RS-DDH predicts that Ga2Al3P4As in No. 44 (at 4 GPa) has a theoretical smallest direct gap of 2.209 eV. evGW0@r²SCAN gives CdIn4Se7 in No. 15 a theoretical smallest direct gap of 1.122 eV.